According to r²SCAN with HSE06 band edges, an In-on-Al antisite in Al3InN4 (Cm) (site 2a at 0.75 0 0.09, in equilibrium with the phases into which the crystal would decompose) has a formation energy with Fermi level at valence band top (charge 0) of -0.01 eV.
According to r²SCAN with HSE06 band edges, Al on Ge's site in Mg2SnGeN4 (Pmn21) (in equilibrium with the phases into which the crystal would decompose) (remark: further charges may be stable) has a formation energy with Fermi level at valence band top (charge 0) of 1.43 eV and a formation energy with Fermi level at valence band top (charge -1) of 2.34 eV.
At the r²SCAN+rVV10 with HSE06 band edges level, N at the S position in 1T-zirconium(IV) sulfide (P-3m1) (in the growth that favours it most) shows a formation energy with Fermi level at valence band top (charge +1) of 2.20 eV, a formation energy with Fermi level at valence band top (charge 0) of 2.08 eV and a formation energy with Fermi level at valence band top (charge -1) of 2.10 eV.
According to r²SCAN with HSE06 band edges, a S-on-Bi antisite in AgBiS2 (silver bismuth disulfide) (R-3m) (in the growth that favours it most) (remark: further charges may be stable) has a formation energy with Fermi level at valence band top (charge 0) of 1.51 eV and a formation energy with Fermi level at valence band top (charge -1) of 1.62 eV.
At the r²SCAN+rVV10 with HSE06 band edges level, a Cd vacancy defect in ZnCdSe2 (Pmn21) (in the growth that favours it most) (remark: further charges may be stable) shows a formation energy with Fermi level at valence band top (charge +2) of 1.66 eV, a formation energy with Fermi level at valence band top (charge 0) of 2.17 eV, a formation energy with Fermi level at valence band top (charge -1) of 2.30 eV and a formation energy with Fermi level at valence band top (charge -2) of 3.15 eV.
At the r²SCAN with HSE06 band edges level, F at the Se position in Ag2PSe3 (silver hexaselenohypodiphosphate) (P212121) (site 4a at 0.24 0.2 0.79, in the growth that favours it most) shows a formation energy with Fermi level at valence band top (charge +1) of 0.47 eV and a formation energy with Fermi level at valence band top (charge -1) of 2.21 eV.
At the r²SCAN with HSE06 band edges level, a H interstitial defect in GaIr2Nb2Sb (I-42d) (in the growth that favours it most) shows a formation energy with Fermi level at valence band top (charge +1) of 0.55 eV, a formation energy with Fermi level at valence band top (charge 0) of 1.52 eV and a formation energy with Fermi level at valence band top (charge -1) of 3.06 eV.
At the r²SCAN+rVV10 with HSE06 band edges level, O at the Sb position in cubic potassium cesium antimonide (in the growth that favours it most) shows a formation energy with Fermi level at valence band top (charge +1) of 0.84 eV, a formation energy with Fermi level at valence band top (charge 0) of 1.74 eV and a formation energy with Fermi level at valence band top (charge -1) of 3.56 eV.
According to r²SCAN with HSE06 band edges, Cr at the Sn position in chalcopyrite SnBeP2 (in the growth that favours it most) (remark: further charges may be stable) has a formation energy with Fermi level at valence band top (charge 0) of 1.51 eV, a formation energy with Fermi level at valence band top (charge -1) of 2.40 eV and a formation energy with Fermi level at valence band top (charge -2) of 4.09 eV.
According to r²SCAN with HSE06 band edges, a H interstitial defect in ZnY2O4 (C2/m) (in the growth that favours it most) has a formation energy with Fermi level at valence band top (charge +1) of -1.79 eV and a formation energy with Fermi level at valence band top (charge -1) of 3.68 eV.
At the r²SCAN with HSE06 band edges level, interstitial Hg in Cd2HgO3 (R-3m) (in equilibrium with the phases into which the crystal would decompose) (remark: further charges may be stable) shows a formation energy with Fermi level at valence band top (charge +1) of 2.17 eV and a formation energy with Fermi level at valence band top (charge 0) of 3.23 eV.
According to r²SCAN with HSE06 band edges, Cl at the O position in Nb2Li8O9 (P-1) (site 2i at 0.42 0.36 0.06, in the growth that favours it most) (remark: further charges may be stable) has a formation energy with Fermi level at valence band top (charge 0) of 2.05 eV.